Formula; Space group; Method; Result
Ge (germanium); -; HSE06; unit cell volume (8 atoms) 183.8 Å³
Ti4P5; I4/m; r²SCAN; cell volume V (Z = 2) 301.2 Å³
Li4PbSb2; #166; r²SCAN; unit cell volume (hexagonal axes, 21 atoms) 476.2 Å³
V4Mn5Co; P2/m; r²SCAN; unit cell volume (30 atoms) 379.2 Å³